Calculated properties

compound	symmetry	case	functional	remark	result
MgCeSbN	P4/nmm, #129	-	r2SCAN	-	conduction-band effective mass 9.90 m_0
Ba2HfZrS6	Fm-3m	-	HSE06 with spin–orbit coupling	-	600 K thermoelectric power (TEP) without doping -554 μV K⁻¹; 900 K thermoelectric power (TEP) without doping -376 μV K⁻¹
AlCr	P4/nmm, #129	neutral missing Cr atom (VCr), supercell of 32 atoms	r2SCAN	doubtful: the cells may be in different spin or electronic states, so their differences needn't come from the stated change	electronic density of states near the Fermi level (within about 0.4 eV) 0.402 states/eV per atom
Cu3Ba4O6Se	Im-3m, #229	-	r2SCAN	-	wavelength of the reflectance dip 540 nm; R_min at the reflectivity dip 9 %